Simulation summary

When C10H8ClMnN3O2 [P-1] is calculated with r2SCAN+rVV10, the electron density-of-states effective mass is 4.0 m0, the effective density of states in the conduction band at room temperature is 2e+20 per cm³, the ΔE to next CB (same spin) is 0.31 eV, the hole density-of-states effective mass is 18 m0, the effective density of states for holes at room temperature is 1.9e+21 per cm³ and the spacing between the uppermost valence band and the next one of like spin is 0.26 eV.
We ran r2SCAN+U on Ba5Mn3O12Cl [P63/m] and found that its electron density-of-states effective mass is 4.5 m0, its effective density of states in the conduction band at room temperature is 2.4e+20 per cm³, its ΔE to next CB (same spin) is 0.01 eV, its absolute energy difference between the majority- and minority-spin conduction band edges is 0.05 eV, its hole effective mass mp* is 9.0 m0 and its hole density-of-states effective mass is 6.2 m0.